Simulation summary

LaRhF7 (P2_1/c) | r2SCAN | stiffness matrix element C44: 47.8 GPa | stiffness matrix element C55: 33.4 GPa | stiffness matrix element C66: 28.4 GPa | stiffness matrix element C15: 15.1 GPa | stiffness matrix element C25: -12.8 GPa | stiffness matrix element C35: -0.5 GPa
InGeTe2 (R-3m), +0.5% uniaxial strain along [1-100] | PBEsol | lowest q = 0 optical phonon frequency ν_opt (minus sign if imaginary): 65.58 cm⁻¹